With the study of doping limits (r2SCAN, against HSE06's band edges), we obtain for CuTaO3 (space group R-3c) a p-type doping limit above the VBM of 0.49 eV and an upper limit of the Fermi level under n-type doping, measured down from the CBM of 1.75 eV.

With the study of doping limits (r2SCAN+rVV10, against HSE06's band edges), we obtain for CaLa2Te4 (space group P2/m) a p-type doping limit above the VBM of 0.87 eV and an upper limit of the Fermi level under n-type doping, measured down from the CBM of -0.48 eV.